Calculations on triclinic In16 Mo1 Nb15 O48 (space group P1) with r2SCAN+rVV10 yield a unit cell volume of 1339 Å³ and a number of atoms in the cell of 80.

Calculations on Hf2N2S (space group I4/mmm) with DFT (LDA) yield a unit-cell volume (Z = 2) of 192.5 Å³.

Calculations on Na3Al2As3 (space group Cmcm) with DFT-r2SCAN yield a conventional cell volume of 747.8 Å³ and a number of atoms in the cell of 32.

Calculations on Al4Sb3P (space group P-43m) with optB88-vdW yield a cell volume of 223.4 Å³ and a number of formula units Z of 1.

Calculations on ZrSi2Ge3 (space group Cm) with PET-OMAD-S (machine-learned potential) yield a unit cell volume (24 atoms) of 481.1 Å³.

With DFT-HSE06, we obtain for orthorhombic Al1 Li1 O4 Si1 (space group Pna21) a volume of the unit cell of 326.2 Å³ and a number of atoms in the cell of 28.

Calculations on orthorhombic Bi1 S4 Tl1 (space group Ibca) with r2SCAN+rVV10 yield a unit cell volume (Z = 8) of 1167 Å³.

Calculations on monoclinic K3 S6 Sm1 Tm2 (space group C2/m) with r2SCAN+rVV10 yield a unit cell volume of 607.0 Å³ and a number of atoms in the cell of 24.